Ta3Mo3Ge2Si (P-62m, No. 189) by MS-PBEl → cell volume V 139.8 Å³, number of atoms in the cell 9, volume per atom 15.53 Å³
TiAl3-type NbGa3 by MACE-MPA-0 (machine-learned potential) → unit-cell volume 126.2 Å³, number of formula units Z 2
CoFeAlO4 (P41) by r2SCAN+U → unit cell volume 282.5 Å³, number of formula units Z 4
LaOI (I4/mmm) by DFT-r2SCAN → unit cell volume (12 atoms) 373.3 Å³
HfGe (hafnium germanide) (Cmcm, No. 63) by MS-B86bl → unit cell volume 143.3 Å³, number of formula units Z 4
ZnAuAlTe4 (zinc gold aluminum telluride) (I-4, No. 82) by DFT-r2SCAN → volume of the unit cell (Z = 2) 422.8 Å³
CdHgSTe (R3m) by Stillinger-Weber (force field) → volume of the conventional unit cell (hexagonal axes) 349.4 Å³, number of formula units Z 3
Sb4Te3 (R-3m, No. 166) by r2SCAN+D4 → volume of the conventional unit cell (hexagonal axes) 680.3 Å³, number of atoms in the cell 21, volume per atom 32.39 Å³
Zn6SnO8 (zinc tin oxide) (Fm-3m, No. 225) by DFT-r2SCAN → cell volume V 638.4 Å³, number of atoms in the cell 60
PbGeTi2O6 (I4mm, No. 107) by MACE-MPA-0 (machine-learned potential) → unit cell volume 285.3 Å³, number of atoms in the cell 20, volume per atom 14.27 Å³
LaNi3B2 (lanthanum nickel boride) (P6/mmm, No. 191) by DFT-PBEsol → unit-cell volume 68.93 Å³, number of atoms in the cell 6
ZrNb3C4 (zirconium niobium carbide) (R-3m, No. 166) by PET-OMAD-S (machine-learned potential) → volume of the unit cell (hexagonal axes) 273.6 Å³, number of atoms in the cell 24, volume per atom 11.40 Å³
TlGaSe2 (thallium gallium selenide) (I4/mcm, No. 140) by PET-OMAD-S (machine-learned potential) → volume of the conventional unit cell (16 atoms) 405.0 Å³, volume per atom 25.31 Å³
BaZnTeO5 (C2/c, No. 15) by DFT-r2SCAN → volume of the conventional unit cell 461.1 Å³, number of formula units Z 4
Ac2NOCl (P3m1, No. 156) by SG4 → conventional cell volume 112.8 Å³, number of atoms in the cell 5
Hf4Zr4C4N (C2/m, No. 12) by DFT-r2SCAN → cell volume V 400.5 Å³, number of atoms in the cell 26